[r2SCAN meta-GGA] CaGeSe₂ [Fd3̄m, cubic]: unit cell volume = 1575 Å³, number of formula units Z = 16
[r2SCAN meta-GGA] lanthanum monoiodide (LaI) [P6₃/mmc, hexagonal]: unit cell volume (Z = 2) = 133.8 Å³
[DFT-LDA] chalcopyrite copper gallium telluride [I4̄2d, tetragonal]: unit cell volume = 417.0 Å³, number of formula units Z = 4
[r2SCAN meta-GGA] GaZnRb₂As₂Br [I4̄m2, tetragonal]: unit cell volume = 389.2 Å³, number of formula units Z = 2
[r2SCAN meta-GGA] ordered Mg₀.₂₅Zn₀.₇₅O [Cmmm, orthorhombic]: unit cell volume (16 atoms) = 154.5 Å³
[MACE-MPA-0+D3(BJ) (machine-learned potential)] CuSrP [F4̄3m, cubic]: unit cell volume (12 atoms) = 265.8 Å³
[r2SCAN meta-GGA] Al₂RuNb [P4/mmm, tetragonal]: unit cell volume = 59.92 Å³, number of atoms in the cell = 4
[DFT (PBEsol)] Rb3MnO4 [I-42m]: unit cell volume = 326.6 Å³, number of formula units Z = 2, volume per atom = 20.41 Å³
[HSE06 hybrid DFT] WVBa₂O₆ [Fm3̄m, cubic]: unit cell volume = 531.6 Å³, number of atoms in the cell = 40
[DFT (PBE)] InAuCa [Pnma, orthorhombic]: unit cell volume (12 atoms) = 295.0 Å³
[r2SCAN meta-GGA] Ag₂ScNaCl₆ [R3, rhombohedral]: unit cell volume (hexagonal axes) = 717.9 Å³, number of atoms in the cell = 30
[r²SCAN+rVV10] TaSc₂MgS₆ [C2/m, monoclinic]: unit cell volume (160 atoms) = 3216 Å³
[PBEsol+D3] Ga₂PAs [P3m1, trigonal]: unit cell volume = 171.6 Å³, number of formula units Z = 2
[DFT (PBEsol)] Al₆Pb₄O₁₂Te [I4̄3m, cubic]: unit cell volume = 836.6 Å³, number of formula units Z = 2
[DFT (PBE)] LuSBr [Pmmn, orthorhombic]: unit cell volume = 196.9 Å³, number of formula units Z = 2
[DFT (PBEsol)] HgCd₂S₂Se [Imm2, orthorhombic]: unit cell volume = 312.1 Å³, number of atoms in the cell = 12